First-principles data

Crystal, Symmetry, Method, Net moment per formula unit [μB]
La2MgSnO6, P21/c, r2SCAN, 0.00
Ti3Ni4Sb4, "I-42m, tetragonal", PBE, 0.00